{"compound": "orthorhombic BaMnOP2Ti", "space_group": "Pmmm, No. 47", "method": "DFT-PBEsol", "longitudinal wave speed cL in a polycrystal [km s⁻¹]": 5.393, "transverse wave speed cT in a polycrystalline solid [km s⁻¹]": 3.163, "elastic-constant Debye temperature TD [K]": 403.8}
{"compound": "orthorhombic AlB4Cd", "space_group": "Immm, No. 71", "method": "DFT-PBEsol", "longitudinal wave speed cL in a polycrystal [km s⁻¹]": 7.383, "transverse wave speed cT in a polycrystalline solid [km s⁻¹]": 3.965, "elastic-constant Debye temperature TD [K]": 618.0}
{"compound": "CaFeBiHfO6", "space_group": "R3", "method": "DFT-PBEsol", "remark": "not the ground state", "longitudinal wave speed cL in a polycrystal [km s⁻¹]": 5.219, "transverse wave speed cT in a polycrystalline solid [km s⁻¹]": 2.509, "elastic-constant Debye temperature TD [K]": 355.5}
{"compound": "Ca4Fe", "space_group": "Pm-3m", "method": "PET-OMat-S (machine-learned potential)", "longitudinal wave speed cL in a polycrystal [km s⁻¹]": 4.655, "transverse wave speed cT in a polycrystalline solid [km s⁻¹]": 2.782, "elastic-constant Debye temperature TD [K]": 278.4}
{"compound": "monoclinic AlGa4InP4Sb2", "space_group": "C2, No. 5", "method": "PET-OMat-S (machine-learned potential)", "longitudinal wave speed cL in a polycrystal [km s⁻¹]": 4.865, "transverse wave speed cT in a polycrystalline solid [km s⁻¹]": 2.762, "elastic-constant Debye temperature TD [K]": 314.4}
{"compound": "monoclinic Ag4BaCaS4", "space_group": "C2/m, No. 12", "method": "DFT-PBEsol", "longitudinal wave speed cL in a polycrystal [km s⁻¹]": 4.146, "transverse wave speed cT in a polycrystalline solid [km s⁻¹]": 2.078, "elastic-constant Debye temperature TD [K]": 249.8}
{"compound": "orthorhombic O4TaV", "space_group": "Pmc2_1, No. 26", "method": "DFT-PBEsol", "longitudinal wave speed cL in a polycrystal [km s⁻¹]": 4.566, "transverse wave speed cT in a polycrystalline solid [km s⁻¹]": 2.441, "elastic-constant Debye temperature TD [K]": 354.9}
{"compound": "cubic lithium orthovanadate (Li3VO4)", "space_group": "I-43m, No. 217", "method": "SevenNet-0 (machine-learned potential)", "longitudinal wave speed cL in a polycrystal [km s⁻¹]": 6.262, "transverse wave speed cT in a polycrystalline solid [km s⁻¹]": 3.518, "elastic-constant Debye temperature TD [K]": 564.0}
{"compound": "TiTaW2Si2", "space_group": "Fmm2", "method": "DFT-PBEsol", "longitudinal wave speed cL in a polycrystal [km s⁻¹]": 5.759, "transverse wave speed cT in a polycrystalline solid [km s⁻¹]": 3.191, "elastic-constant Debye temperature TD [K]": 431.5}
{"compound": "Co5Si", "space_group": "Cmmm", "method": "DFT-PBEsol", "longitudinal wave speed cL in a polycrystal [km s⁻¹]": 6.527, "transverse wave speed cT in a polycrystalline solid [km s⁻¹]": 3.451, "elastic-constant Debye temperature TD [K]": 528.1}
{"compound": "cubic InIr7", "space_group": "Fm-3m, No. 225", "method": "PET-OMat-S (machine-learned potential)", "longitudinal wave speed cL in a polycrystal [km s⁻¹]": 4.985, "transverse wave speed cT in a polycrystalline solid [km s⁻¹]": 2.797, "elastic-constant Debye temperature TD [K]": 375.0}
{"compound": "cubic FeMnWZn", "space_group": "F-43m, No. 216", "method": "MACE-MPA-0 (machine-learned potential)", "longitudinal wave speed cL in a polycrystal [km s⁻¹]": 4.987, "transverse wave speed cT in a polycrystalline solid [km s⁻¹]": 2.363, "elastic-constant Debye temperature TD [K]": 336.0}
{"compound": "CuSn2", "space_group": "Fm-3m", "method": "DFT-PBEsol", "longitudinal wave speed cL in a polycrystal [km s⁻¹]": 3.432, "transverse wave speed cT in a polycrystalline solid [km s⁻¹]": 1.276, "elastic-constant Debye temperature TD [K]": 154.5}
{"compound": "cubic Ca4O12PbZr3", "space_group": "Im-3m, No. 229", "method": "MACE-MPA-0 (machine-learned potential)", "longitudinal wave speed cL in a polycrystal [km s⁻¹]": 7.208, "transverse wave speed cT in a polycrystalline solid [km s⁻¹]": 3.874, "elastic-constant Debye temperature TD [K]": 526.5}